[AMSET without the carriers' screening of phonons (r2SCAN's bands fitted to HSE06's, with spin-orbit coupling)] cubic indium phosphide in F-43m: polar optical phonon (POP) fraction of intrinsic hole scattering at 600 K = 90 %, p-type power factor anisotropy at 600 K (AMSET, best-axis peak over worst-axis value at the same doping) = 1.0, p-type PF_max (AMSET, best axis, 600 K) = 40.0 μW/(cm K²), AMSET-predicted p-type electrical conductivity at a carrier density of 10¹⁹ cm⁻³ and T = 600 K = 61 S/cm, AMSET carrier mobility at a p-type doping level of 10¹⁹ cm⁻³ and T = 600 K = 38 cm² V⁻¹ s⁻¹
[AMSET without the carriers' screening of phonons (r2SCAN's bands fitted to HSE06's, with spin-orbit coupling)] orthorhombic zinc germanium nitride: polar optical phonon (POP) fraction of intrinsic hole scattering at 600 K = 94 %, p-type power factor anisotropy at 600 K (AMSET, best-axis peak over worst-axis value at the same doping) = 1.4, p-type PF_max (AMSET, best axis, 600 K) = 13.2 μW/(cm K²), AMSET-predicted p-type electrical conductivity at a carrier density of 10¹⁹ cm⁻³ and T = 600 K = 10 S/cm, AMSET carrier mobility at a p-type doping level of 10¹⁹ cm⁻³ and T = 600 K = 6 cm² V⁻¹ s⁻¹